the rubidium plutonium vanadium oxide Rb2Pu3VO12 (C2/m, No. 12) was studied in r2SCAN+U, where its VBM offset between the two spin channels equals 0.35 eV and its spin splitting between the conduction band edges equals 0.68 eV.
Within DFT (PBEsol), the titanium palladium nickel germanide Ti2Pd3NiGe3 (Amm2, No. 38) ((001) plane strained biaxially by -1.5%) is found to have a volume of 14.6 Å³ per atom.
the cesium rubidium zinc arsenide Cs2Rb2ZnAs2 (R-3m, No. 166) was studied in r2SCAN+SOC, where its SOC-induced valence-band spin splitting equals 0.00 meV, its spin-splitting parameter α of the valence band equals 0.00 eV Å, its conduction-band spin splitting Δc equals 0.00 meV and its spin-splitting parameter α of the conduction band equals 0.00 eV Å.
Within HSE06+D3, C6F4I2 (P21/c, No. 14) (+2% (001) biaxial strain, out-of-plane dimension fixed) is found to have a theoretical min. direct gap of 4.014 eV.